First-principles data

According to DFT-HSE06, Mn3Co4Ge2 (No. 164) (remark: another spin order may be lower) has a net magnetic moment of 17.39 μB per formula unit. According to DFT-PBE, Lu2CuBeO5 (P4/nmm) has a magnetic moment of 0.00 μB per formula unit. According to r2SCAN+U, NaNiMnO4 (No. 11) (remark: the magnetic order is undecided) has a net magnetic moment of 4.00 μB per formula unit. According to DFT-r2SCAN, TaCo8 (No. 139) has a total spin moment of 11.54 μB/formula unit. According to r2SCAN+rVV10, MgSnF6 (R-3) has a net magnetic moment of 0.00 μB per formula unit. At the r2SCAN+rVV10 level, ThCr2Si2-type SrCo2P2 (remark: the magnetic order is undecided) shows a magnetic moment per formula unit of 1.09 μB. At the r2SCAN+rVV10 level, MoB4 (No. 194) shows a magnetic moment of 0.00 μB per formula unit. According to DFT-HSE06, TiV2MoO6 (No. 146) (remark: doubtful; other calculations of this phase find no net moment) has a magnetic moment of 2.0 μB per formula unit. According to DFT-PBE, CrTiNbN3 (P3m1) (remark: another spin order may be lower) has a total spin moment per formula unit of 2.38 μB. According to DFT (LDA), CePt (No. 63) has a total magnetic moment per formula unit of 0.36 μB. At the DFT-r2SCAN level, Sr2Pt2In (C2/c) shows a net magnetic moment per formula unit of 0.00 μB. At the DFT-r2SCAN level, KGe2N3 (No. 36) shows a magnetic moment per formula unit of 0.00 μB. According to r2SCAN+rVV10, Th6Mn23-type Lu6Fe23 has a magnetic moment per formula unit of 54.15 μB. According to r2SCAN+rVV10, MgCN2 (R-3m) has a net magnetic moment of 0.00 μB per formula unit. At the DFT-r2SCAN level, Nb3Mn8Al (No. 156) shows a net moment of 0.00 μB per formula unit. At the r2SCAN+rVV10 level, K2TaTcN4 (No. 4) shows a net moment of 0.00 μB per formula unit. According to DFT-r2SCAN, IrCo2NiAl4 (No. 25) (remark: another spin order may be lower) has a magnetic moment of 1.45 μB/formula unit. At the revTPSS level, Mg3Ni (No. 136) shows a magnetic moment of 0.00 μB per formula unit. At the DFT-r2SCAN level, Li3Al (No. 221) shows a net moment per formula unit of 0.00 μB. According to DFT-r2SCAN, Ca2NiPt (No. 225) has a total magnetic moment of 0.00 μB/formula unit. According to DFT-r2SCAN, Ce2TaS6 (No. 14) has a magnetic moment of 1.00 μB/formula unit. According to r2SCAN+rVV10, α-PtO2 (No. 164) has a total spin moment of 0.00 μB per formula unit. According to DFT-HSE06, Ni4N (No. 221) (remark: doubtful: the cells may be in different spin or electronic states, so their differences needn't come from the stated change) has a net magnetic moment of 2.64 μB per formula unit. According to SCAN, Mn3Ge (No. 221) (remark: other calculations of this phase find no net moment) has a net moment of 7.1 μB/formula unit. According to r2SCAN+U, Rb3Ca2PuO6 (No. 12) has a net moment of 3.0 μB per formula unit. At the r2SCAN+U+rVV10 level, MnCO3·2H2O (C2/c) shows a total magnetic moment of 0.00 μB per formula unit. According to DFT-HSE06, MnFe3Te4 (No. 215) (remark: not the ground state) has a magnetic moment of 11.00 μB/formula unit. At the DFT-r2SCAN level, CaSn3 (Pm-3m) shows a net magnetic moment of 0.00 μB per formula unit. At the DFT-PBEsol level, FeRh2In (No. 123) (remark: other calculations of this phase find no net moment) shows a total magnetic moment per formula unit of 4.20 μB. According to r2SCAN+rVV10, Rb2Cd5As4 (No. 63) has a magnetic moment of 0.00 μB/formula unit. According to rev-vdW-DF2, PbCO3 (No. 154) has a net moment of 0.00 μB per formula unit. At the DFT-r2SCAN level, Cs2LiPS4 (No. 44) shows a total magnetic moment of 0.00 μB per formula unit.